Calculated properties

formula	space group	case	theory	theoretical E_gap [eV]	measured
tetragonal CrCu2 intermetallic	I4/mmm	on the lattice of CrAu2	WC	0.00	-
RbTlTi2O5	Cm	-	hybrid DFT (HSE06)	4.08	-
monoclinic lithium copper vanadium oxide (Li3CuV4O12)	C2	-	DFT (r2SCAN)	1.07	-
tetragonal lutetium hafnium tantalum oxide (LuHfTaO6)	P4_2nm	-	hybrid DFT (HSE06)	5.18	-
triclinic VFeLaCaO6	P1	-	r²SCAN+U	1.19	-
tetragonal ordered ZnSe0.2Te0.8	I-4	-	B1WC	2.06	-
Hg2Zn2S3Te	P3m1	-	TASK	0.00	-
cubic MnPo	F-43m	-	HSE06+D3	2.25	-
cubic neon	Im-3m	-	HSE06+D3	14.69	Ne (solid): band gap = 21.7 eV (direct)
monoclinic potassium beryllium gallium arsenide (KBeGaAs2)	C2/m	-	DFT (r2SCAN)	1.19	-
MgAs2Se4	C2/m	-	DFT (r2SCAN)	0.89	-
orthorhombic lutetium ruthenium oxide (Lu3RuO7)	Amm2	-	hybrid DFT (HSE06)	2.44	-
CrFe2Pd2	I4/mmm	at 3 GPa	PBEsol+DMFT	0.00	-
Rb2SnSe2S	P-1	-	hybrid DFT (HSE06)	2.91	-
orthorhombic lanthanum copper tin sulfide (LaCuSnS3)	Pnma	-	hybrid DFT (HSE06)	1.47	-
Mg4Pd7Si6	Im-3m	-	DFT (r2SCAN)	0.00	-